Computed values

InBrF2 (Cc) / DFT-HSE06 / calculated direct band gap 3.00 eV